First-principles data

Calculations on YS2Cl2 in P-1 with r²SCAN+rVV10 yield an effective mass of electrons at an angle of 7° to the crystallographic a axis of 5.1 mₑ, an effective electron mass at 18° to the c direction of 10 mₑ and an electron effective mass at 18° from the normal to the ac plane of 42 mₑ.
Calculations on the vacancy-Si pair (V_{Ge}–Si_{Ge}) in rutile GeO2 in P42/mnm with DFT-r2SCAN (remark: Si_Ge–v_Ge(+2) can rearrange into a lower defect; Si_Ge–v_Ge can rearrange into a lower defect) yield a metastable (2+/1+) charge transition level above the VBM of -0.47 eV.
With DFT-PBEsol, we obtain for KGeO2H in Cmcm an orientationally averaged effective hole mass (harmonic average) of 1.238 mₑ.
With DD-PBE0, we obtain for the neutral Rb vacancy (Vac_{Rb}) in Rb2VF4 in I4/mmm (supercell size: 28 atoms) a computed E_gap (HOMO-LUMO) of 1.740 eV, a net spin magnetization integrated over the cell of 1 Bohr magnetons and a largest local magnetic moment (spin contribution) of 2.412 Bohr magnetons.
Calculations on LuNbB4 in P6/mmm with DFT-r2SCAN yield an electron occupation of the 5d subshell per lutetium atom of 2.3, a normalized first moment of the occupied Lu 5d projected density of states about EF of -3.92 eV, an electron occupation of the 4f subshell per lutetium atom of 14, a normalized first moment of the occupied Lu 4f projected density of states about EF of -4.20 eV, an electron occupation of the 4d subshell per niobium atom of 4.0 and a normalized first moment of the occupied Nb 4d projected density of states about EF of -4.15 eV.
Calculations on BaSnO3 in R-3 with DFT-r2SCAN yield a net magnetic moment μ of 0.00 Bohr magnetons per atom.
Calculations on Ca4Au in Pm-3m with DFT-r2SCAN yield a plasma frequency of 3.33 eV, a square root of the mean-square Fermi velocity of 5.41 ×10⁵ m/s, a λ × ρ0 of 26.2 ×10⁻¹⁶ Ω m² and a transport spin polarization Pt of -7 %.
With HSE06 with spin–orbit coupling, we obtain for conduction electrons in GaAlP2 in P-4m2 a S (600 K, doping 1e+18 cm⁻³) of -599 μV K⁻¹, a S (600 K, doping 1e+19 cm⁻³) of -402 μV K⁻¹, a S (600 K, doping 1e+20 cm⁻³) of -213 μV K⁻¹ and a S (600 K, doping 1e+21 cm⁻³) of -79 μV K⁻¹.